Task: estimate the HSE06 result for NiAuO<sub>2</sub> (R-3m).
Answer: size of the largest magnetic moment inside any nickel atomic sphere 1.41 μ_B and size of the largest magnetic moment inside any gold atomic sphere 0.23 μ_B